DFT results

monoclinic NbS<sub>2</sub>Cl<sub>2</sub> (#12) by r2SCAN+rVV10 → modulus of the chlorine nuclear quadrupole coupling e²Qq/h 23.3 MHz, highest nuclear quadrupole resonance frequency of chlorine 13.2 MHz
rhombohedral Cs<sub>3</sub>NaU<sub>3</sub>S<sub>8</sub> (#166) by r2SCAN+rVV10 → modulus of the sodium nuclear quadrupole coupling e²Qq/h 1.08 MHz, highest nuclear quadrupole resonance frequency of sodium 0.539 MHz
tetragonal CaCu<sub>6</sub>Sb<sub>2</sub> (#123) by r2SCAN → modulus of the antimony nuclear quadrupole coupling e²Qq/h 247 MHz, highest nuclear quadrupole resonance frequency of antimony 74.1 MHz
monoclinic BaAu<sub>4</sub>Al (#12) by r2SCAN → modulus of the aluminum nuclear quadrupole coupling e²Qq/h 5.39 MHz, highest nuclear quadrupole resonance frequency of aluminum 1.50 MHz
KVHBP2O9 (P-1) by r2SCAN+U → modulus of the vanadium nuclear quadrupole coupling e²Qq/h 9.44 MHz, highest nuclear quadrupole resonance frequency of vanadium 1.94 MHz, principal component of the electric field gradient at the hydrogen site 4.22 ×10²¹ V/m², EFG asymmetry parameter η at the H site 0.11, modulus of the hydrogen nuclear quadrupole coupling e²Qq/h 0.292 MHz, highest nuclear quadrupole resonance frequency of hydrogen 0.227 MHz
tetragonal Sc<sub>2</sub>Zr<sub>2</sub>BiSb (#107) by r2SCAN → modulus of the bismuth nuclear quadrupole coupling e²Qq/h 32.6 MHz, highest nuclear quadrupole resonance frequency of bismuth 5.44 MHz, principal component of the electric field gradient at the antimony site -1.78 ×10²¹ V/m², EFG asymmetry parameter η at the Sb site 0.00, modulus of the antimony nuclear quadrupole coupling e²Qq/h 23.3 MHz, highest nuclear quadrupole resonance frequency of antimony 6.99 MHz
orthorhombic TaMnIrPt (#47) by r2SCAN → modulus of the manganese nuclear quadrupole coupling e²Qq/h 12.3 MHz, highest nuclear quadrupole resonance frequency of manganese 3.26 MHz
CaScP (I4/mmm) by r2SCAN → modulus of the scandium nuclear quadrupole coupling e²Qq/h 18.9 MHz, highest nuclear quadrupole resonance frequency of scandium 3.92 MHz, principal component of the electric field gradient at the phosphorus site -0.63 ×10²¹ V/m², EFG asymmetry parameter η at the P site 0.00
tetragonal ScAu<sub>2</sub>Zn<sub>4</sub> (#136) by r2SCAN → modulus of the zinc nuclear quadrupole coupling e²Qq/h 12.7 MHz, highest nuclear quadrupole resonance frequency of zinc 3.71 MHz
TiCu4In (F-43m) by r2SCAN → modulus of the copper nuclear quadrupole coupling e²Qq/h 29.7 MHz, highest nuclear quadrupole resonance frequency of copper 14.8 MHz, principal component of the electric field gradient at the indium site -0.45 ×10²¹ V/m², EFG asymmetry parameter η at the In site 0.27, modulus of the indium nuclear quadrupole coupling e²Qq/h 8.32 MHz, highest nuclear quadrupole resonance frequency of indium 1.38 MHz
HfCu2P2 (P-3m1) by r2SCAN → modulus of the copper nuclear quadrupole coupling e²Qq/h 3.62 MHz, highest nuclear quadrupole resonance frequency of copper 1.81 MHz, principal component of the electric field gradient at the phosphorus site 0.57 ×10²¹ V/m², EFG asymmetry parameter η at the P site 0.00
triclinic MgNb<sub>4</sub>VO<sub>12</sub> (#1) by r2SCAN+U → modulus of the vanadium nuclear quadrupole coupling e²Qq/h 3.40 MHz, highest nuclear quadrupole resonance frequency of vanadium 0.706 MHz
tetragonal LaCu<sub>2</sub>Al<sub>9</sub> (#141) by r2SCAN → modulus of the copper nuclear quadrupole coupling e²Qq/h 3.32 MHz, highest nuclear quadrupole resonance frequency of copper 1.68 MHz
orthorhombic CaSbF<sub>5</sub> (#57) by r2SCAN → modulus of the antimony nuclear quadrupole coupling e²Qq/h 435 MHz, highest nuclear quadrupole resonance frequency of antimony 128 MHz
LaAg3In2 (Cmmm) by r2SCAN → modulus of the indium nuclear quadrupole coupling e²Qq/h 93.8 MHz, highest nuclear quadrupole resonance frequency of indium 15.6 MHz
tetragonal CoPtSbO<sub>6</sub> (#102) by r2SCAN+U → modulus of the antimony nuclear quadrupole coupling e²Qq/h 76.0 MHz, highest nuclear quadrupole resonance frequency of antimony 21.3 MHz
cubic CuV<sub>2</sub>Se<sub>4</sub> (#227) by r2SCAN → modulus of the vanadium nuclear quadrupole coupling e²Qq/h 4.34 MHz, highest nuclear quadrupole resonance frequency of vanadium 0.923 MHz, principal component of the electric field gradient at the selenium site 3.04 ×10²¹ V/m², EFG asymmetry parameter η at the Se site 0.94
trigonal NaSrBiBr<sub>6</sub> (#163) by r2SCAN+rVV10 → modulus of the strontium nuclear quadrupole coupling e²Qq/h 12.4 MHz, highest nuclear quadrupole resonance frequency of strontium 2.07 MHz, principal component of the electric field gradient at the bismuth site 1.38 ×10²¹ V/m², EFG asymmetry parameter η at the Bi site 0.00, modulus of the bismuth nuclear quadrupole coupling e²Qq/h 14.0 MHz, highest nuclear quadrupole resonance frequency of bismuth 2.34 MHz
monoclinic NaBS<sub>2</sub>O<sub>8</sub> (#13) by r2SCAN → modulus of the boron nuclear quadrupole coupling e²Qq/h 0.278 MHz, highest nuclear quadrupole resonance frequency of boron 0.140 MHz, principal component of the electric field gradient at the sulfur site -6.28 ×10²¹ V/m², EFG asymmetry parameter η at the S site 0.64, modulus of the sulfur nuclear quadrupole coupling e²Qq/h 10.5 MHz, highest nuclear quadrupole resonance frequency of sulfur 5.62 MHz
monoclinic Mg<sub>2</sub>CrSbO<sub>6</sub> (#11) by r2SCAN+U → modulus of the antimony nuclear quadrupole coupling e²Qq/h 207 MHz, highest nuclear quadrupole resonance frequency of antimony 61.2 MHz
CaLaO2(O2) (Cm) by r2SCAN → modulus of the lanthanum nuclear quadrupole coupling e²Qq/h 26.6 MHz, highest nuclear quadrupole resonance frequency of lanthanum 5.69 MHz
hexagonal IrCuGa (#187) by r2SCAN → modulus of the gallium nuclear quadrupole coupling e²Qq/h 30.7 MHz, highest nuclear quadrupole resonance frequency of gallium 15.3 MHz
orthorhombic CaAu<sub>2</sub>GeS<sub>4</sub> (#23) by r2SCAN+rVV10 → modulus of the germanium nuclear quadrupole coupling e²Qq/h 2.68 MHz, highest nuclear quadrupole resonance frequency of germanium 0.417 MHz, principal component of the electric field gradient at the sulfur site -12.6 ×10²¹ V/m², EFG asymmetry parameter η at the S site 0.91, modulus of the sulfur nuclear quadrupole coupling e²Qq/h 21.1 MHz, highest nuclear quadrupole resonance frequency of sulfur 11.9 MHz
rhombohedral K<sub>2</sub>Sr(SO<sub>4</sub>)<sub>2</sub> (#166) by r2SCAN → modulus of the strontium nuclear quadrupole coupling e²Qq/h 59.8 MHz, highest nuclear quadrupole resonance frequency of strontium 9.97 MHz, principal component of the electric field gradient at the sulfur site -0.35 ×10²¹ V/m², EFG asymmetry parameter η at the S site 0.00, modulus of the sulfur nuclear quadrupole coupling e²Qq/h 0.580 MHz, highest nuclear quadrupole resonance frequency of sulfur 0.290 MHz
hexagonal MgMn<sub>3</sub>Ru<sub>3</sub>P<sub>4</sub> (#187) by r2SCAN → modulus of the manganese nuclear quadrupole coupling e²Qq/h 30.2 MHz, highest nuclear quadrupole resonance frequency of manganese 8.35 MHz, principal component of the electric field gradient at the ruthenium site -7.09 ×10²¹ V/m², EFG asymmetry parameter η at the Ru site 0.96, modulus of the ruthenium nuclear quadrupole coupling e²Qq/h 78.9 MHz, highest nuclear quadrupole resonance frequency of ruthenium 21.0 MHz
tetragonal Sr<sub>2</sub>Au<sub>4</sub>AlGe<sub>3</sub> (#115) by r2SCAN → modulus of the aluminum nuclear quadrupole coupling e²Qq/h 6.27 MHz, highest nuclear quadrupole resonance frequency of aluminum 1.88 MHz
tetragonal Ti<sub>2</sub>AuZn (#123) by r2SCAN → modulus of the zinc nuclear quadrupole coupling e²Qq/h 12.8 MHz, highest nuclear quadrupole resonance frequency of zinc 3.85 MHz
tetragonal CaMgMnCl<sub>6</sub> (#102) by r2SCAN+U → modulus of the magnesium nuclear quadrupole coupling e²Qq/h 2.05 MHz, highest nuclear quadrupole resonance frequency of magnesium 0.574 MHz, principal component of the electric field gradient at the manganese site 1.06 ×10²¹ V/m², EFG asymmetry parameter η at the Mn site 0.84, modulus of the manganese nuclear quadrupole coupling e²Qq/h 8.44 MHz, highest nuclear quadrupole resonance frequency of manganese 2.29 MHz
trigonal BaIrV<sub>2</sub>O<sub>8</sub> (#147) by r2SCAN → modulus of the vanadium nuclear quadrupole coupling e²Qq/h 1.67 MHz, highest nuclear quadrupole resonance frequency of vanadium 0.358 MHz
Zr2MoPt (P4/mmm) by r2SCAN → modulus of the molybdenum nuclear quadrupole coupling e²Qq/h 3.91 MHz, highest nuclear quadrupole resonance frequency of molybdenum 1.17 MHz
C12H8Cl2N2 (P21/c) by r2SCAN+rVV10 → modulus of the chlorine nuclear quadrupole coupling e²Qq/h 68.4 MHz, highest nuclear quadrupole resonance frequency of chlorine 34.3 MHz
hexagonal Mg<sub>14</sub>ZrBi (#187) by r2SCAN → modulus of the bismuth nuclear quadrupole coupling e²Qq/h 102 MHz, highest nuclear quadrupole resonance frequency of bismuth 17.1 MHz